Computed values

Ba<sub>3</sub>Sc<sub>2</sub>NpO<sub>9</sub> [P-3m1] / r2SCAN+U / enthalpy of formation -3.50 eV/atom
corundum-type V2O3 [R-3c], +3.38% shear strain between [0001] and [11-20] / DFT-r2SCAN / density of states within about 0.2 eV of the Fermi energy 0.492 states/eV per atom / spin polarization ratio near the Fermi energy 100 % / largest local spin magnetic moment μ<sub>spin</sub> 1.907 Bohr magnetons / energy relative to the unstrained structure 2.993 meV per atom / σ<sub>shear</sub> 2.993 GPa; vs expt.: unstrained V2O3 (R-3c): ordered moment 1.2 μB (for V)
Tl<sub>2</sub>Cu<sub>2</sub>ThTe<sub>4</sub> [C2/m] / r2SCAN+rVV10 / enthalpy of formation -0.63 eV/atom
V6Mo3MnCr2 [Cmmm], -1.2% uniaxial strain along [010] / PET-OMat-S (machine-learned potential) (remark: without LO-TO splitting) / ω<sub>max</sub>(Γ) 314 cm-1